First-principles data

Al₂LaPd₅ (Immm, no. 71) was studied in r2SCAN, where its volume of the conventional unit cell equals 281.8 Å³ and its number of atoms in the cell equals 16.
Within r2SCAN+rVV10, AlInSe₃ (R3m, no. 160) is found to have a volume of the conventional unit cell (hexagonal axes, Z = 3) of 381.1 Å³.
Within r2SCAN, LaReSi₂ (Cmcm, no. 63) is found to have a volume of the conventional unit cell of 313.0 Å³, a number of formula units Z of 4 and a volume per atom of 19.56 Å³.
BiCu₂O₄Sb (P2₁/m, no. 11) was studied in SevenNet-0+D3(BJ) (machine-learned potential), where its volume of the conventional unit cell (Z = 2) equals 221.5 Å³.
BaSi2O5 (Cmce) was studied in r2SCAN, where its volume of the conventional unit cell (64 atoms) equals 715.5 Å³ and its volume per atom equals 11.18 Å³.
Within LAK, N₂NbTa (Pmm2, no. 25) is found to have a volume of the conventional unit cell of 44.96 Å³ and a number of atoms in the cell of 4.
PdSeS (P212121) was studied in HSE06+D3, where its volume of the conventional unit cell equals 235.8 Å³ and its number of formula units Z equals 4.
Within LDA, Cd6SeTe5 (Cm) is found to have a volume of the conventional unit cell of 780.4 Å³ and a number of formula units Z of 2.
barium aluminum tantalate (Ba₂AlTaO₆) (Fm3̄m, no. 225) was studied in MACE-MPA-0 (machine-learned potential), where its volume of the conventional unit cell (Z = 4) equals 521.3 Å³.
VPd5 (Cmmm) was studied in BEEF-vdW, where its volume of the conventional unit cell (12 atoms) equals 183.4 Å³.
Within PET-OMAD-S (machine-learned potential), Sr6As3P (Cm) is found to have a volume of the conventional unit cell of 620.8 Å³ and a number of atoms in the cell of 20.
Within r2SCAN, Ag₂O₅PtZr (C2/m, no. 12) is found to have a volume of the conventional unit cell (Z = 4) of 492.1 Å³.